| crystal | space group | system | method | remark | result |
|---|---|---|---|---|---|
| NbWPt6 | P-6m2 | - | r2SCAN | metallic, and in good metals electrons carry most of the heat | bulk over shear modulus 2.57; longitudinal sound speed 4.73 km/s; transverse sound speed 2.40 km/s; mean sound speed 2.69 km/s; Debye temperature 321 K; minimum lattice thermal conductivity 0.85 W/(m K) |
| Ni2FeAl | I4/mmm | - | r2SCAN | - | mean Bader basin volume (Ni) 14.7 Å³; mean Bader basin volume (Fe) 11.1 Å³; mean Bader basin volume (Al) 6.0 Å³ |
| TiZrTaSe6 | P3m1 | +1.5% biaxial strain in the (0001) plane | r2SCAN+rVV10 | - | lattice constant a 3.663 Å; lattice constant c 18.35 Å; density 6.183 g/cm³; mean distance to the nearest neighbour 2.623 Å; shortest distance from Se to its first shell of neighbours 2.575 Å; longest distance from Se to its first shell of neighbours 2.670 Å |
| AgInS2 | Pna21 | substitutional Tb impurity at the Ag site, in the growth that favours it most | r2SCAN with HSE06 band edges | further charges may be stable | formation energy with Fermi level in mid gap 1.11 eV |